Calculated properties

Compound	Symmetry	Case	Theory	Magnetic moment [μB per atom]
orthorhombic V4WCr3	Pmmm, #47	-	r2SCAN	0.20
tetragonal Fe3Ni12Ga	P4/mmm, #123	-	r2SCAN	1.06
cubic HoOH	F-43m, #216	-	PBEsol+SOC	1.29
tetragonal La4Sc	I4/mmm, #139	-	r2SCAN	0.14
tetragonal Ba2ScMoO6	I4/mmm, #139	-	r2SCAN+U	0.00
Ta6W5Ru	Immm	-	r2SCAN+rVV10	0.00
tetragonal Sr2FeTaO6	P4/mmm, #123	+3% equibiaxial strain in (001)	r2SCAN+SOC	0.49
orthorhombic Rh2TeO6	Pnnm, #58	-	r2SCANh	0.00